When Cu₇Si in Fm3̄m is calculated with rSCAN, the unit cell volume (Z = 4) is 371.9 Å³.